β-AlGaO₃/β-Al₀.₂₅Ga₁.₇₅O₃ heterostructure, pseudomorphic on β-AlGaO₃(001) by a dielectric-dependent hybrid + spin-orbit coupling → conduction band step from the first layer to the second layer -0.786 eV, computed Eg(first layer) 6.349 eV, computed Eg(second layer) 5.453 eV
K₀.₅Na₀.₅TaO₃/KNbO₃ heterostructure, pseudomorphic on K₀.₅Na₀.₅TaO₃(001) by a dielectric-dependent hybrid + spin-orbit coupling (remark: this method failed a lab check: barrier for electrons) → conduction band step from the first layer to the second layer -0.802 eV
In₀.₃₇₅Al₀.₆₂₅As/GaAs heterostructure, pseudomorphic on GaAs(110) by HSE06 + spin-orbit coupling → conduction band step from the first layer to the second layer -0.051 eV, valence band step from the second layer to the first layer -0.134 eV, computed Eg(first layer) 1.489 eV, computed Eg(second layer) 1.304 eV
Zn0.6875Mg0.3125S/CdS on GaAs(001) by HSE06 + spin-orbit coupling → conduction band step from the first layer to the second layer -1.100 eV, valence band step from the second layer to the first layer -0.208 eV, computed Eg(first layer) 3.350 eV, computed Eg(second layer) 2.043 eV
In₀.₁₂₅Al₀.₆₈₇₅Ga₀.₁₈₇₅As₀.₈₇₅P₀.₁₂₅/GaAs heterostructure, pseudomorphic on GaAs(001) by HSE06 + spin-orbit coupling → conduction band step from the first layer to the second layer -0.211 eV, valence band step from the second layer to the first layer -0.408 eV, computed Eg(first layer) 1.92 eV, computed Eg(second layer) 1.30 eV
InAs₀.₀₆₂₅Sb₀.₉₃₇₅/In₀.₈₁₂₅Ga₀.₁₈₇₅Sb heterostructure, pseudomorphic on InAs₀.₀₆₂₅Sb₀.₉₃₇₅(001) by HSE06 + spin-orbit coupling (remark: a layer has next to no gap) → conduction band step from the first layer to the second layer 0.056 eV, valence band step from the second layer to the first layer -0.050 eV, computed Eg(first layer) 0.006 eV, computed Eg(second layer) 0.012 eV
In₀.₁₈₇₅Ga₀.₈₁₂₅Sb/In₀.₂₅Al₀.₀₆₂₅Ga₀.₆₈₇₅Sb heterostructure, pseudomorphic on InAs₀.₈₇₅Sb₀.₁₂₅(001) by HSE06 + spin-orbit coupling → conduction band step from the first layer to the second layer 0.0592 eV, valence band step from the second layer to the first layer 0.00341 eV, computed Eg(first layer) 0.404 eV, computed Eg(second layer) 0.467 eV
In₀.₉₃₇₅Al₀.₀₆₂₅As₀.₈₇₅Sb₀.₁₂₅/In₀.₀₆₂₅Al₀.₅Ga₀.₄₃₇₅As₀.₄₃₇₅Sb₀.₅₆₂₅ heterostructure, pseudomorphic on GaSb(001) by HSE06 + spin-orbit coupling → conduction band step from the first layer to the second layer 0.854 eV, valence band step from the second layer to the first layer -0.140 eV, computed Eg(first layer) 0.250 eV, computed Eg(second layer) 0.964 eV